{"formula": "Mn₃Fe₂Ni", "sg": "P3m1", "xc": "GGA-PBEsol", "remark": "another spin order may be lower", "net moment [μB/formula unit]": 2.30}
{"formula": "Sr₂C₆P", "sg": "P-6m2", "xc": "r2SCAN+rVV10", "net moment [μB/formula unit]": 0.00}
{"formula": "Pt4CuAg2Au5", "sg": "Amm2", "xc": "r2SCAN meta-GGA", "net moment [μB/formula unit]": 0.00}
{"formula": "Sr4SnN4", "sg": "P-1", "xc": "HSE06 hybrid DFT", "net moment [μB/formula unit]": 0.00}
{"formula": "terbium oxytelluride", "sg": "I4/mmm", "xc": "PBEsol+SOC", "remark": "other calculations of this phase find no net moment", "net moment [μB/formula unit]": 11.87}
{"formula": "NbTi₃O₈", "sg": "C222", "xc": "GGA-PBEsol", "net moment [μB/formula unit]": 0.12}
{"formula": "rubidium niobate", "sg": "R3m", "xc": "r2SCAN meta-GGA", "net moment [μB/formula unit]": 0.00}
{"formula": "CaMgMo6S8", "sg": "P1", "xc": "r2SCAN+rVV10", "net moment [μB/formula unit]": 0.00}
{"formula": "FeCoNi2", "sg": "I-4m2", "xc": "GGA-PBE", "remark": "another spin order may be lower", "net moment [μB/formula unit]": 5.52}
{"formula": "GdYbO₂F", "sg": "P-3m1", "xc": "r2SCAN meta-GGA", "net moment [μB/formula unit]": 0.00}
{"formula": "NdFe₂Si₂", "sg": "I4/mmm", "xc": "GGA-PBEsol", "net moment [μB/formula unit]": 2.72}
{"formula": "Hf₂MnFe₄Pt", "sg": "Fd-3m", "xc": "r2SCAN meta-GGA", "net moment [μB/formula unit]": 12.21}
{"formula": "RbSc₂F₇", "sg": "Cmmm", "xc": "r2SCAN meta-GGA", "net moment [μB/formula unit]": 0.00}
{"formula": "Ta₃MnAl₂B", "sg": "Fd-3m", "xc": "GGA-PBE", "remark": "another spin order may be lower", "net moment [μB/formula unit]": 0.87}
{"formula": "Pd₁₉Pt₂Au₆O₃₀", "sg": "C2/m", "xc": "r2SCAN meta-GGA", "net moment [μB/formula unit]": 0.00}
{"formula": "NpRu₂Si₂", "sg": "I4/mmm", "xc": "optB86b-vdW+SOC", "remark": "other calculations of this phase find no net moment", "net moment [μB/formula unit]": 2.79}
{"formula": "KSr₄Au₂Si₂Cl₃", "sg": "R-3m", "xc": "r2SCAN+rVV10", "net moment [μB/formula unit]": 0.00}
{"formula": "Li₅Fe₂AlO₈", "sg": "C2", "xc": "r2SCAN+U", "remark": "the magnetic order is undecided", "net moment [μB/formula unit]": 8.0}
{"formula": "Y₃VO₆", "sg": "Cmc2₁", "xc": "r2SCAN+U", "remark": "the magnetic order is undecided", "net moment [μB/formula unit]": 2.0}
{"formula": "Lu₆TaBi₂", "sg": "P-62m", "xc": "r2SCAN meta-GGA", "net moment [μB/formula unit]": 0.00}
{"formula": "Ca2PbZrSi2O10", "sg": "P-1", "xc": "r2SCAN meta-GGA", "net moment [μB/formula unit]": 0.00}
{"formula": "Al₂SeO₆", "sg": "Pnnm", "xc": "HSE06 hybrid DFT", "net moment [μB/formula unit]": 0.00}
{"formula": "HfSbTe", "sg": "Immm", "xc": "r2SCAN meta-GGA", "net moment [μB/formula unit]": 0.00}
{"formula": "LaIrCuGe₂", "sg": "P4/nmm", "xc": "GGA-PBE", "net moment [μB/formula unit]": 0.00}
{"formula": "Li₂Ti₂VO₇", "sg": "P2₁/m", "xc": "r2SCAN meta-GGA", "remark": "another spin order may be lower", "net moment [μB/formula unit]": 1.00}
{"formula": "Cu₃MoO₆", "sg": "Pa-3", "xc": "r2SCAN+U", "net moment [μB/formula unit]": 0.00}
{"formula": "Ho₃AlC₃", "sg": "Pnma", "xc": "r2SCAN+D4", "remark": "4f moments left out", "net moment [μB/formula unit]": 0.00}
{"formula": "RhIrP", "sg": "P4₂/mmc", "xc": "r2SCAN meta-GGA", "net moment [μB/formula unit]": 0.00}
{"formula": "FeSnSbO₆", "sg": "P-31c", "xc": "HSE06 hybrid DFT", "net moment [μB/formula unit]": 0.00}
{"formula": "BaMg₂BiSb", "sg": "P3m1", "xc": "r2SCAN meta-GGA", "net moment [μB/formula unit]": 0.00}
{"formula": "VSbO5", "sg": "C2/c", "xc": "r2SCAN meta-GGA", "net moment [μB/formula unit]": 0.00}
{"formula": "Cs₃Ir₂Br₉", "sg": "P-3m1", "xc": "r2SCAN+rVV10", "net moment [μB/formula unit]": 0.00}